Computed values

Crystal  Space group  Theory  Result
In4PtSr  Pmma, orthorhombic  r2SCAN  states at Fermi level with spin-orbit coupling 0.35 per eV per atom
Zn2Au4Ag3  C2/m, monoclinic  r2SCAN  states at Fermi level with spin-orbit coupling 0.24 per eV per atom
Sn4AuTe5  I4/mmm, tetragonal  r²SCAN+rVV10  states at Fermi level with spin-orbit coupling 0.34 per eV per atom
W6Co6C  Fd-3m  r2SCAN  states at Fermi level with spin-orbit coupling 0.76 per eV per atom; cohesive energy with spin-orbit coupling 6.21 eV/atom
GdPdHg  P-62m  r2SCAN  states at Fermi level with spin-orbit coupling 0.58 per eV per atom
SnInY  P3m1, trigonal  r2SCAN  states at Fermi level with spin-orbit coupling 0.08 per eV per atom
HfTe4  P4/mcc  r²SCAN+rVV10  states at Fermi level with spin-orbit coupling 0.21 per eV per atom
Au6HfMg  C2/m, monoclinic  r2SCAN  states at Fermi level with spin-orbit coupling 0.33 per eV per atom
Y5Si2Bi  I4/mcm, tetragonal  r2SCAN  states at Fermi level with spin-orbit coupling 0.70 per eV per atom
SnRh2Te  P21/c, monoclinic  r2SCAN  states at Fermi level with spin-orbit coupling 0.43 per eV per atom
IrCaAs  I41md, tetragonal  r2SCAN  states at Fermi level with spin-orbit coupling 0.38 per eV per atom
Co2Pd3Pt  C2/m  r2SCAN  states at Fermi level with spin-orbit coupling 0.78 per eV per atom